Formula & Symmetry & Theory & Remark & Result \\
\hline
tetragonal SiS$_{2}$ & - & vdW-DF-cx & - & magnetic moment 0.00 μB/formula unit \\
Pd$_{3}$Te$_{2}$ & #155 & r2SCAN & - & magnetic moment per formula unit 0.00 μB \\
Ba3Sc2O6 & I4/mmm & optB86b-vdW & - & total spin moment 0.00 μB/formula unit \\
TlVBr$_{3}$ & #194 & r²SCAN+rVV10 & - & total magnetic moment per formula unit 0.00 μB \\
Fe6CoSi & R-3m & r2SCAN & - & net moment 17.22 μB per formula unit \\
Mo$_{3}$CrN$_{4}$ & #12 & r²SCAN+rVV10 & - & total spin moment 0.00 μB per formula unit \\
B$_{2}$TeS$_{2}$ & #11 & r²SCAN+rVV10 & - & total spin moment 0.00 μB per formula unit \\
RbCaVI$_{5}$Cl & #1 & r2SCAN & another spin order may be lower & total spin moment 2.00 μB/formula unit \\